Calculated properties

With r2SCAN meta-GGA, we obtain for Mg<sub>8</sub>IrAg<sub>2</sub> [C2/m, no. 12] a reflectivity for light of wavelength 450 nm of 67 %, a reflectivity for light of wavelength 550 nm of 67 %, a reflectivity for light of wavelength 633 nm of 62 % and a reflectivity for light of wavelength 650 nm of 64 %.